crystal, symmetry, functional, result
ScV2O6, Cm, r2SCAN+U shifted to the HSE06 gap, principal refractive index at 589 nm (axis inclined 9° to c) 2.28; refractive index n_b at 589 nm 2.47; RI at 589 nm (almost normal to the bc plane) 2.65
RbCoSbF6, P3, r2SCAN+U shifted to the HSE06 gap, refractive index perpendicular to the c axis at 589 nm 1.60; index of refraction along c at a wavelength of 589 nm 1.53
Cs2Ce2US6, C2/m, r2SCAN+rVV10 shifted to the HSE06 gap, refractive index along c* at a wavelength of 589 nm 1.94; refractive index at 589 nm in a direction 25° from the a axis 2.12; RI at 589 nm (vibration direction 25° from b) 2.17
Bi2ZnTiO6, P4mm, r2SCAN shifted to the HSE06 gap with spin–orbit coupling, refractive index perpendicular to the c axis at 589 nm 2.64; index of refraction along c at a wavelength of 589 nm 2.41
C15H13FO3S, P-1, r2SCAN+rVV10 shifted to the HSE06 gap, principal refractive index at 589 nm (axis inclined 31° to c) 1.63; refractive index at 589 nm in a direction 8° from the a axis 1.80; RI at 589 nm (vibration direction 23° from b) 1.98
KAtBr4, I4/mcm, r2SCAN+rVV10 shifted to the HSE06 gap, refractive index perpendicular to the c axis at 589 nm 2.25; index of refraction along c at a wavelength of 589 nm 2.73
K2AgPbF8, P-1, r2SCAN shifted to the HSE06 gap, RI at 589 nm (vibration direction 45° from b) 1.46; principal refractive index at 589 nm (axis inclined 20° to c) 1.56; RI at 589 nm (vibration direction 47° from b) 1.61
CdPdCl4, P21/c, r2SCAN+rVV10 shifted to the HSE06 gap, refractive index n_b at 589 nm 2.06; principal refractive index at 589 nm (axis inclined 15° to c) 2.15; refractive index at 589 nm in a direction 11° from the a axis 2.25
GeTaF7, P21, r2SCAN+rVV10 shifted to the HSE06 gap, index of refraction along c at a wavelength of 589 nm 1.69; refractive index n_b at 589 nm 1.70; n(589 nm) for E ⊥ bc 1.71
CsSiH5, Imma, r2SCAN shifted to the HSE06 gap, refractive index along the a axis at 589 nm 1.93; refractive index n_b at 589 nm 1.78; index of refraction along c at a wavelength of 589 nm 1.83
K2OsO2(OH)4, I4/mmm, r2SCAN shifted to the HSE06 gap, refractive index perpendicular to the c axis at 589 nm 2.13; index of refraction along c at a wavelength of 589 nm 2.46
Sr2PaScSb4, P2/m, r2SCAN shifted to the HSE06 gap with spin–orbit coupling, refractive index at 589 nm in a direction 4° from the a axis 3.19; refractive index n_b at 589 nm 3.50; refractive index at 589 nm nearly normal to the ab plane 3.15
Cs3Zn(NO3)I4, Pnma, r2SCAN+rVV10 shifted to the HSE06 gap, refractive index along the a axis at 589 nm 1.84; refractive index n_b at 589 nm 1.86; index of refraction along c at a wavelength of 589 nm 1.81
Ra3In4O9, R-3m, r2SCAN shifted to the HSE06 gap, refractive index perpendicular to the c axis at 589 nm 2.09; index of refraction along c at a wavelength of 589 nm 2.16
C22H22CoN4O6, P-1, r2SCAN+rVV10 shifted to the HSE06 gap, refractive index at 589 nm in a direction 30° from the a axis 1.60; RI at 589 nm (vibration direction 25° from b) 1.69; principal refractive index at 589 nm (axis inclined 24° to c) 2.05
Cs2Ho2HfTe6, C2/m, r2SCAN+rVV10 shifted to the HSE06 gap, refractive index along c* at a wavelength of 589 nm 2.69; refractive index along the a axis at 589 nm 3.43; refractive index n_b at 589 nm 3.50
Ag2HgRuF8, P2/m, r2SCAN shifted to the HSE06 gap, refractive index at 589 nm in a direction 39° from the a axis 1.78; refractive index n_b at 589 nm 1.85; principal refractive index at 589 nm (axis inclined 42° to c) 2.04
La4Mn5Si4O22, C2/m, r2SCAN+U shifted to the HSE06 gap, refractive index at 589 nm nearly normal to the ab plane 2.04; refractive index at 589 nm in a direction 7° from the a axis 2.10; refractive index n_b at 589 nm 2.15
AsTeSe2, P1, r2SCAN+rVV10 shifted to the HSE06 gap, refractive index at 589 nm in a direction 4° from the a axis 3.18; principal refractive index at 589 nm (axis inclined 39° to c) 3.58; RI at 589 nm (vibration direction 41° from b) 3.96
PdSb2S4, P21/c, r2SCAN+rVV10 shifted to the HSE06 gap, refractive index at 589 nm in a direction 5° from the a axis 3.47; refractive index at 589 nm nearly normal to the ab plane 3.92; refractive index n_b at 589 nm 4.34
RbTlY2S4, P-6m2, r2SCAN shifted to the HSE06 gap with spin–orbit coupling, refractive index perpendicular to the c axis at 589 nm 2.48; index of refraction along c at a wavelength of 589 nm 2.50